First-principles data

## ordered Nb₀.₅Ta₀.₅Ti₃Si₄ (Pmm2)
GGA-PBEsol results
cell volume: 231.7 Å³
number of atoms in the cell: 16

## α-calcium metal
PET-OMAD-S (machine-learned potential) results
cell volume: 162.0 Å³
number of atoms in the cell: 4

## cubic BaZrO3 (Pm-3m)
RPBE results
cell volume: 77.38 Å³
number of atoms in the cell: 5

## thallium bismuth diselenide (TlBiSe₂) (R3̄m)
r²SCAN+rVV10 results
cell volume (hexagonal axes): 727.4 Å³
number of formula units Z: 6
volume per atom: 30.31 Å³